DFT results

crystal, symmetry, system, functional, remark, result
tetragonal strontium calcium indium oxide (SrCa₂InO), "P4/mmm, no. 123", -, r²SCAN+rVV10, -, interband ε2 (0.5 eV) 5.4; interband ε2 (0.75 eV) 2.7; interband ε2 (1 eV) 3.0; interband ε2 (1.25 eV) 3.9; interband ε2 (1.5 eV) 4.0; interband ε2 (2 eV) 7.4
hexagonal niobium tin boride (Nb₂SnB), "P6₃/mmc, no. 194", (101̄2)-oriented surface, DFT (PBEsol), -, work function 3.81 eV
ZrSi₂ deposited on CdZnTe₂(001), -, -, r²SCAN with HSE06 band edges, this method failed a lab check: a barrier's change between two contacts on one III–V crystal; this method failed a lab check: a barrier's change between two nitrides or other such compounds on Si or Ge, electron barrier 0.713 eV; hole barrier 0.764 eV
triclinic SrGa₂(P₂O₇)₂, "P1̄, no. 2", -, DFT (r2SCAN), -, bulk over shear modulus 1.72; longitudinal sound speed 6.36 km/s; transverse sound speed 3.64 km/s; mean sound speed 4.05 km/s; Debye temperature 529 K; minimum lattice thermal conductivity 1.5 W/(m K)
tetragonal Tb-Ga compound Tb₅Ga₃, "I4/mcm, no. 140", -, DFT (r2SCAN), -, volume 25.8 Å³ per atom
MoS3, Imma, "+2% biaxial strain in the (001) plane, other dimensions held", CHGNet 0.3.0 (machine-learned potential), -, "energy relative to the unstrained cell 11.12 meV/atom; mean in-plane stress, positive in tension 4.250 GPa"
Mg2MnMoO6, P1, -, r²SCAN+U shifted to the HSE06 gap, -, calculated onset above band gap 0.09 eV; onset of direct absorption at 10 per μm 1.53 eV; direct absorption at 589 nm 7.5 per μm; efficiency of an ideal solar cell 0.5 μm thick by direct absorption 30.0 %
orthorhombic manganese iron copper germanide (MnFeCuGe₂), "Pmma, no. 51", -, DFT (r2SCAN), -, states at the Fermi level per eV per atom of its element (Mn 3d) 0.59; states at the Fermi level per eV per atom of its element (Fe 3d) 0.89; states at the Fermi level per eV per atom of its element (Cu 3d) 0.098; states at the Fermi level per eV per atom of its element (Ge 4s) 0.040; states at the Fermi level per eV per atom of its element (Ge 4p) 0.22
Ca2WO5, C2, electrons, r²SCAN with spin–orbit coupling, -, highest power factor over relaxation time (300 K) 8.0 ×10¹⁰ W/(m K² s); highest power factor over relaxation time (600 K) 13 ×10¹⁰ W/(m K² s); highest power factor over relaxation time (900 K) 14 ×10¹⁰ W/(m K² s)
orthorhombic tantalum molybdenum oxide (Ta₂MoO₈), "Cmm2, no. 35", shear strain of +4.5% between the [010] and [001] directions, PET-OMat-S (machine-learned potential), -, shear stress 2.398 GPa
orthorhombic Ca-Au-Ga compound Ca₂Au₃Ga₅, "Ibam, no. 72", -, DFT (r2SCAN), -, nearest neighbours (Au–Ga) 2.50 Å; nearest neighbours (Ga–Ga) 2.60 Å; nearest neighbours (Ca–Ga) 3.23 Å
monoclinic gallium aluminum phosphide (Ga₅Al₂P₇), "Cm, no. 8", "neutral P_Al defect (site 1 of 2), 42-atom supercell, referenced to the pure elements", r²SCAN+D4, -, defect formation energy 3.59 eV